DFT results

According to HSE06+D3, monoclinic ScOI (C2/m) has a cell volume V of 511.9 Å³, a number of atoms in the cell of 24 and a volume per atom of 21.33 Å³.

According to DFT (PBEsol), GaAl2P3 (I-4m2) has a cell volume V of 244.2 Å³ and a number of atoms in the cell of 12.

At the DFT-LDA level, orthorhombic MoTaTe4 (Pmn2_1) shows a cell volume V (Z = 2) of 297.5 Å³.

According to r²SCAN+U, monoclinic MnCa3O4 (C2/m) has a cell volume V of 208.5 Å³, a number of formula units Z of 2 and a volume per atom of 13.03 Å³.

At the DFT (PBEsol) level, tetragonal InBa2O3F (P4/nmm) shows a cell volume V (Z = 2) of 239.9 Å³ and a volume per atom of 17.13 Å³.

According to DFT (PBEsol), CuPt-ordered Ga2AsSb (R3m) has a cell volume V (hexagonal axes, 12 atoms) of 307.1 Å³.

According to r2SCAN meta-GGA, Nb3Rh (Fm-3m) has a cell volume V (16 atoms) of 267.4 Å³ and a volume per atom of 16.71 Å³.

At the r2SCAN meta-GGA level, Zr4RuRh (P4/mmm) shows a cell volume V (6 atoms) of 114.9 Å³ and a volume per atom of 19.15 Å³.

At the r2SCAN meta-GGA level, orthorhombic Sn (Cmcm) (remark: doubtful: it relaxed to a cell whose proportions differ from the given one's by over 8%) shows a cell volume V (4 atoms) of 113.5 Å³.

At the r²SCAN+rVV10 level, Ag18Au4Cd16Zn11S10 (P-4m2) shows a cell volume V of 1106 Å³, a number of atoms in the cell of 59 and a volume per atom of 18.74 Å³.

At the HSE06 hybrid DFT level, MgCd2SSe2 (Imm2) shows a cell volume V (12 atoms) of 321.8 Å³.

According to DFT (PBE), hexagonal NbW2C3 (P-6m2) has a cell volume V (Z = 1) of 65.21 Å³.